According to r²SCAN, Si4O7Te (P-62c) has a unit-cell volume of 1467 Å³ and a number of formula units Z of 6. At the r²SCAN+D3(BJ) level, orthorhombic CaSe2 (Cmcm, No. 63) shows a conventional cell volume (12 atoms) of 313.4 Å³.